First-principles data

r2SCAN gives cubic Na3SbO3 (I-43m) a hole Frohlich coupling of 6.98 and a mean longitudinal polar phonon of 53 meV.